{"formula": "AsBe3GaTe3", "sg": "R3m", "xc": "r²SCAN+rVV10", "volumetric mass density [g/cc]": 5.13, "energy relative to competing phases [meV/atom]": 9, "cohesive energy per atom [eV atom⁻¹]": 3.60}
{"formula": "HoPtSb", "sg": "F-43m", "xc": "DFT (r2SCAN)", "formation energy from the elements [eV atom⁻¹]": -1.38}